Simulation summary

compound & symmetry & functional & remark & energy of mixing ΔE_mix (reference states: Ga2SbSe and Ga2SbS, both in space group R-3m) [meV/atom] \\
\hline
Ga6Sb3Se2S & C2/m & GGA-PBEsol & doubtful: the cell and its end members may not have kept one structure & 1.202 \\